First-principles data

Q: What does r2SCAN meta-GGA give for NiCu2Sn4 [C2/m] (+1% uniaxial strain along [001])?
A: The unit cell dimension a is 12.35 Å, the unit cell dimension b is 4.127 Å, the c lattice constant is 5.417 Å, the D_calc is 8.251 g cm⁻³, the nearest-neighbor distance averaged over all atoms is 2.589 Å and the min. Ni–1NN distance is 2.544 Å.

Q: What does r2SCAN meta-GGA give for Zn2Ta2O7 [C2/c] (remark: has imaginary modes; without LO-TO splitting)?
A: The maximum zone-center phonon frequency (no LO-TO splitting) is 925 cm⁻¹.

Task: estimate the r2SCAN+rVV10 shifted to the HSE06 gap result for BiSe2 (bismuth diselenide) [#12].
Answer: refractive index at 589 nm at 16° to the c axis 3.77, refractive index for 589 nm light polarised parallel to the b-axis 3.92 and refractive index at 589 nm for light polarized at 11° to a 5.23

Q: What does TASK give for In6As5Sb [#115]?
A: The calculated minimum direct band gap is 0.402 eV.

Q: What does r2SCAN+rVV10 give for RbLiRhCl6 [C2]?
A: The average spin moment per Rh atom including induced moments is 1 Bohr magnetons.

Q: What does HSE06 + SOC give for holes in Ca3SbAs [Pmmn]?
A: The Seebeck coefficient S at T = 600 K and doping concentration 1e+18 cm⁻³ is 540 uV/K, the Seebeck coefficient S at T = 600 K and doping concentration 1e+19 cm⁻³ is 344 uV/K, the Seebeck coefficient S at T = 600 K and doping concentration 1e+20 cm⁻³ is 164 uV/K and the Seebeck coefficient S at T = 600 K and doping concentration 1e+21 cm⁻³ is 48 uV/K.

Task: estimate the r2SCAN meta-GGA result for C15b Laves phase MgCu4Sn.
Answer: V/N 14 Å3/atom

Task: estimate the r2SCAN meta-GGA result for Rb2PbO3 [Cmc21] (at 300 K).
Answer: phonon thermal conductivity (κ_ph) 1.2 W/mK, lattice thermal conductivity κ_l in the absence of isotopic disorder 1.2 W/mK, κ_lat (grain size 100 nm) 1.0 W/mK, lattice thermal diffusivity (D_lat) 0.64 mm²/s, constant-volume heat capacity 1.80 MJ/(m³ K) and C_v-weighted anharmonic phonon linewidth as % of frequency 7.0